Calculated properties

chromium(III) fluoride (CrF3) (No. 167) by r²SCAN+U => mass density 3.52 g cm⁻³, decomposition energy ΔE_d (compound minus competing phases) 136 meV atom⁻¹; vs measured: CrF3 (rhombohedral, R-3c): density 3.8 g/cm³
Ag2PdCr2S6 (C2/m) by r2SCAN meta-GGA => E_form -0.58 eV atom⁻¹
Rh3IrGa4 (No. 123) by r2SCAN meta-GGA => intensity reflection coefficient at 450 nm 48 %, intensity reflection coefficient at 550 nm 47 %, intensity reflection coefficient at 633 nm 45 %, intensity reflection coefficient at 650 nm 45 %
spinel Y2CdS4 (Fd-3m), (110) surface, ending in half a plane of Y over S, from the bulk band edges by HSE06 hybrid DFT => surface EA 3.84 eV
Ta$_2$Pd$_3$Se$_8$ (Pbam, No. 55), Er on the Pd site, 4g site at (0.14, 0.28, 0) by r²SCAN with HSE06 band edges (remark: 4f levels left out) => (+1/0) defect level above the top of the valence band 0.83 eV, (+1/0) defect level below the bottom of the conduction band 0.41 eV
RbCr2RhO8 (C2/m) by r2SCAN meta-GGA => E_form -1.75 eV atom⁻¹
Rb2Mg(SO4)2·6H2O (No. 14) by r2SCAN meta-GGA => unsigned quadrupole coupling constant (QCC) of Mg 4.68 MHz, highest Mg NQR frequency 1.35 MHz, EFG V_zz (S) -0.68 ×10²¹ V/m², EFG asymmetry (S) 0.66, unsigned quadrupole coupling constant (QCC) of S 1.14 MHz, highest S NQR frequency 0.608 MHz
Sc3PtIn3Sn2 (No. 189) by r2SCAN meta-GGA => Sc 3d partial density of states at the Fermi level per eV per Sc atom 1.19, Pt 5d partial density of states at the Fermi level per eV per Pt atom 0.49, In 5s partial density of states at the Fermi level per eV per In atom 0.097, In 5p partial density of states at the Fermi level per eV per In atom 0.30, Sn 5s partial density of states at the Fermi level per eV per Sn atom 0.048, Sn 5p partial density of states at the Fermi level per eV per Sn atom 0.20
Zr4AlGe (I422) by r2SCAN meta-GGA => imaginary dielectric function ε_2 (interband only) at 0.5 eV 76, imaginary dielectric function ε_2 (interband only) at 0.75 eV 42, imaginary dielectric function ε_2 (interband only) at 1 eV 33, imaginary dielectric function ε_2 (interband only) at 1.25 eV 22, imaginary dielectric function ε_2 (interband only) at 1.5 eV 18, imaginary dielectric function ε_2 (interband only) at 2 eV 17
Zr3GeTe3 (I4132) by r²SCAN+rVV10 => V/N 25.6 Å³ per atom
CrIr2Ni (No. 119) by PBEsol+DMFT => largest paramagnetic-state d-shell local moment at long times 1.208 μ_B, largest instantaneous d-electron local moment 2.352 μ_B, quasiparticle mass enhancement 1.774
Au4InSn5 (No. 71) by r2SCAN meta-GGA => unscreened intraband plasma energy 5.26 eV, minimum unscreened plasma energy over polarizations 4.74 eV, lowest plasmon frequency 11.70 eV, Q_LSP (−ε′/ε″) at 633 nm 1.1, total solar absorptance of an opaque surface 25 %, daylight transmission at 10 nm thickness 22 %
CdScF5 (No. 15) by r2SCAN meta-GGA => effective hole mass m_h along the reciprocal axis a* 0.69 m_0, m_h* (∥ c) 7.0 m_0, hole effective mass along the b axis 7.2 m_0
Ba2Au3Se2Te2 (No. 139) by PET-OMAD-S (machine-learned potential) (remark: without LO-TO splitting) => highest phonon wavenumber at q = 0 (without LO–TO splitting) 198 1/cm
TlWF6 (No. 2) by r²SCAN+U => valence band edge splitting ΔE_v between spin channels 2.23 eV, spin splitting between the conduction band edges 0.46 eV
La7Ag2Te2 (Imm2) by r2SCAN meta-GGA => net magnetization 0.00 μB/atom
Ti2PdN (No. 160) by r2SCAN meta-GGA => Ti–N nearest-neighbor distance 2.06 Å, Ti–Pd nearest-neighbor distance 2.75 Å
Cd4SeS3 (No. 160), antisite sulfur on the cadmium sublattice (S_{Cd}), Wyckoff site 3a, x = 0, y = 0, z = 0.5 by r²SCAN+rVV10 with HSE06 band edges (remark: further charges may be stable) => 0–0 transition energy for electron capture starting from charge state +1 1.32 eV, d_FC (electron capture, initial charge state +1) 0.53 eV, average phonon energy for electron capture in charge state +1 19 meV, Huang–Rhys factor (lower bound) for electron capture in the +1 charge state 27.6, classical CC-diagram barrier to nonradiative electron trapping by a defect of charge +1 0.29 eV, emission maximum assuming radiative electron capture by a center of charge +1 0.79 eV
Mn4Al11 (P-1) by r2SCAN meta-GGA => C11 210 GPa, C12 18.5 GPa, C13 46.1 GPa, C22 225 GPa, C23 38.7 GPa, C33 194 GPa
BaTiS4 (No. 15) by HSE06 hybrid DFT => calculated E_gap 2.27 eV
Ni2CuSn (F-43m) by DFT-LDA => density of states N(E) averaged over approximately E_F ± 0.2 eV 0.550 states/eV per atom, average v_F 6.224 10⁵ m/s
BaThBr$_6$ (Pmma, No. 51), Ba-on-Th antisite, at the chemical potential limit most favorable to the defect by r²SCAN+rVV10 with HSE06 band edges (remark: further charges may be stable) => energy of formation for net charge -1 with the electron chemical potential at the VBM 3.67 eV, energy of formation for net charge -2 with the electron chemical potential at the VBM 4.79 eV
WMoS4 (No. 38) by r²SCAN and r²SCAN+rVV10 => frequency of the highest polar LO mode 459 1/cm
Ca2PuZrN4 (No. 10) by r2SCAN meta-GGA => conduction-band effective mass 0.43 m_0
VAu5 (Cmmm), (001) surface, ending in half a plane of Au over VAu2 by r2SCAN meta-GGA => tensile surface stress τ averaged over in-plane directions 1.5 N/m
tongbaite (chrome carbide), at a temperature of 600 K by r2SCAN meta-GGA => median mean free path of heat-carrying phonons 15 nm, thermal-conductivity-weighted median phonon group velocity 4.4 km/s, median lifetime of the phonons responsible for heat conduction 3.0 ps
Mg3Y3PdSi2 (P-62m) by PET-OMat-S (machine-learned potential) => lowest optical phonon frequency at Γ (imaginary shown as negative) 112.8 1/cm
KTl3F6 (No. 14) by r2SCAN meta-GGA => energy above hull (E_hull) 7 meV atom⁻¹, E_coh 3.45 eV atom⁻¹, mass density 6.55 g cm⁻³, E_form (SOC) -2.159 eV atom⁻¹
Li4TcH6 (No. 15) by r2SCAN meta-GGA => E_form -0.34 eV atom⁻¹
Ag2ZnSiS2Te2 (No. 42) by DFT (PBEsol) => E_form -0.25 eV atom⁻¹
B2 VRu (Pm-3m), at 16 GPa by PBEsol+DMFT => largest paramagnetic-state d-shell local moment at long times 0.374 μ_B, largest instantaneous d-electron local moment 1.864 μ_B, quasiparticle mass enhancement 1.335
Ta2Se (No. 129), biaxially strained by +2% in the (001) plane by vdW-DF => density of states N(E) averaged over approximately E_F ± 0.2 eV 0.636 states/eV per atom, ΔE vs. the undeformed cell 13.27 meV atom⁻¹, mean in-plane stress σ_∥ (positive = tensile) 5.214 GPa